Computed values

Zr6IrSn2 [P-62m, #189] | r2SCAN | Sn 5p orbital occupancy per atom: 3.0 | DOS-weighted average of E − EF over occupied Sn 5p states: -2.65 eV
HfZrTiIn [P4/nmm, #129] | r2SCAN | In 5s orbital occupancy per atom: 1.1 | DOS-weighted average of E − EF over occupied In 5s states: -6.32 eV | In 5p orbital occupancy per atom: 2.6 | DOS-weighted average of E − EF over occupied In 5p states: -2.48 eV